DFT results

Calculations on half-Heusler SnCoTi with PBE0 yield a spin contribution to the Ti magnetic moment of 0.63 μ_B and a spin contribution to the Co magnetic moment of 1.80 μ_B.